{"compound": "Pb4CGe3", "space_group": "Amm2", "method": "hybrid DFT (HSE06)", "lowest optical phonon frequency at Γ (imaginary shown as negative) [cm-1]": 26.53}
{"compound": "AgIn2NiBiSb", "space_group": "C2", "system": "under an applied pressure of 2 GPa", "method": "DFT-PBEsol", "lowest optical phonon frequency at Γ (imaginary shown as negative) [cm-1]": 33.88}
{"compound": "InPS3Se", "space_group": "P1", "system": "+1.5% axial strain in the [001] direction", "method": "DFT (r2SCAN)", "lowest optical phonon frequency at Γ (imaginary shown as negative) [cm-1]": 63.89, "mean clamped-ion dielectric constant": 5.376, "zero-frequency electronic refractive index (directional average)": 2.318}
{"compound": "Ca3MgPAsI2", "space_group": "Pm", "method": "DFT (r2SCAN)", "lowest optical phonon frequency at Γ (imaginary shown as negative) [cm-1]": 53.02, "mean clamped-ion dielectric constant": 5.555, "zero-frequency electronic refractive index (directional average)": 2.357}